strontium iron hafnium oxide (Sr2FeHfO6) in P4/mmm by r2SCAN+U => unscreened Drude plasma frequency ħω_p 2.13 eV, minimum unscreened ħω_p over polarizations 1.64 eV, energy of the lowest plasmon mode 1.19 eV, spectral width of the transmission window above the plasmon 0.67 eV, solar absorptance αs (opaque) 79 %, visible light transmission (VLT) through a 10 nm film 82 %
terbium platinum antimonide (TbPtSb) in F-43m, Sb-site O, under the most favorable growth conditions for the defect by r2SCAN with HSE06 band edges => formation energy at the VBM for charge state +1 4.43 eV, formation energy at the VBM for charge state 0 4.08 eV, formation energy at the VBM for charge state -1 4.39 eV, formation energy at the VBM for charge state -2 5.34 eV, formation energy at the VBM for charge state -3 6.51 eV
barium magnesium fluoride in Cmc2_1 by rVV10, Reuss's bound, as under hydrostatic pressure => bulk modulus 57 GPa [measured: bulk modulus = 60.65 GPa (orthorhombic, 293 K, adiabatic, Hill average of single-crystal constants, ultrasonic pulse)]
Ga7BN8 in Cm, N-site C, crystallographic site 4b, atomic coordinates (0.08, 0.28, 0.53) by r2SCAN with HSE06 band edges => ZPL position for electron capture by a center of charge 0 2.20 eV, lattice relaxation energy for electron capture by the 0 charge state 0.55 eV, average vibrational quantum for electron capture by a centre of charge 0 69 meV, lower-bound Huang-Rhys factor for capture of an electron by the defect with charge 0 8.0, classical ΔEb for nonradiative electron capture at charge 0 1.22 eV, emission peak energy for radiative electron capture in charge state 0 1.64 eV
stannite Cu2ZnSiTe4 by r2SCAN+rVV10 => electron occupation of the 3d subshell per copper atom 9.8, band center ε_3d − E_VBM of occupied Cu states -2.50 eV, electron occupation of the 3d subshell per zinc atom 10, band center ε_3d − E_VBM of occupied Zn states -7.65 eV, electron occupation of the 3p subshell per silicon atom 2.5, electron occupation of the 5s subshell per tellurium atom 1.8
1T-Li2MnO2 by r2SCAN+U => magnetic moment per atom 0.0 μB per atom
tantalum tungsten carbide (TaW4C5) in R3m, (01-12) face by r²SCAN => E_surf 3.2 J/m2
Y2SiCl2 in R-3m by HSE06 => theoretical band gap Eg 0.3 eV
Sc5P4As in Immm by r2SCAN+D3(BJ)-ATM => volume 19 A^3/atom
KFe2IO6 in R3 by HSE06 => volume 13 A^3/atom
ZnInAlTe3Se in P1 by r²SCAN => Kurtz–Perry effective second-harmonic generation coefficient dKP 51.2 pm/V, maximum second-order NLO coefficient d for co-polarized fundamental and SH waves 85.6 pm/V, nonlinear optical Miller delta δM 0.166 pm/V
Ca3Pd2Ga3Ge in P-62m by r²SCAN => Ca 3d partial density of states at the Fermi level per eV per Ca atom 0.24, Pd 4d partial density of states at the Fermi level per eV per Pd atom 0.11, Ga 4s partial density of states at the Fermi level per eV per Ga atom 0.055, Ga 4p partial density of states at the Fermi level per eV per Ga atom 0.32, Ge 4s partial density of states at the Fermi level per eV per Ge atom 0.033, Ge 4p partial density of states at the Fermi level per eV per Ge atom 0.14
VTaCB in P-6m2 by MACE-MPA-0 (machine-learned potential) => C44 114.8 GPa, Poisson's ratio (Voigt–Reuss–Hill average) 0.359
zinc selenide, Zn diffusion via vacancies, ion charge: 2, path: the easiest by r2SCAN on a learned potential's paths => migration energy ΔEm 1.29 eV
CdSbP in C2 by MS0 (remark: doubtful: it includes the strain energy of another functional's geometry) => E_form 0.0 eV/atom
La-Pt-Zn compound LaPt2Zn2 in I4/mmm by r²SCAN (remark: metallic, and in good metals electrons carry most of the heat) => κe (Wiedemann–Franz, 300 K) 37 W m⁻¹ K⁻¹, B/G 5.42, speed of longitudinal sound waves 3.59 km/s, transverse sound velocity 1.38 km/s, average elastic wave velocity vm 1.56 km/s, Debye temperature 173 K, minimum phonon thermal conductivity 0.49 W m⁻¹ K⁻¹